Mg14ZnSb in P-6m2; optB88-vdW; conventional cell volume: 354.1 Å³; number of atoms in the cell: 16; volume per atom: 22.13 Å³
In5Pd2Sc4 in No. 10; r2SCAN; unit cell volume: 234.7 Å³; number of formula units Z: 1; volume per atom: 21.34 Å³
LaS5Se in No. 1; r²SCAN+rVV10; cell volume V (Z = 2): 359.5 Å³
AuHf48Mg15N16 in No. 42; r2SCAN; volume of the conventional unit cell (Z = 4): 5654 Å³
MgMoO6Te in No. 18; r²SCAN+rVV10; unit cell volume (18 atoms): 232.6 Å³; volume per atom: 12.92 Å³
NbWS4 in P-6m2; GFN1-xTB (tight binding); volume of the unit cell (6 atoms): 100.8 Å³
SrAlSi5O2N7 in P1; r2SCAN; unit cell volume: 195.4 Å³; number of atoms in the cell: 16
AsGaInSb in No. 160; PET-MAD-S 1.6 (machine-learned potential); conventional cell volume (hexagonal axes, 12 atoms): 343.7 Å³; volume per atom: 28.64 Å³
half-Heusler LiPZn; PET-OMat-S+D3(BJ) (machine-learned potential); unit-cell volume (12 atoms): 179.4 Å³
Li3Zn4Fe3O10 in Pm; r²SCAN+U; unit cell volume (Z = 1): 226.8 Å³
HgTl in No. 221; PET-OMat-S (machine-learned potential); unit cell volume (Z = 1): 58.51 Å³
CoFePd2 in No. 44; r2SCAN (remark: doubtful: it relaxed to a cell whose proportions differ from the given one's by over 8%); cell volume V: 108.6 Å³; number of atoms in the cell: 8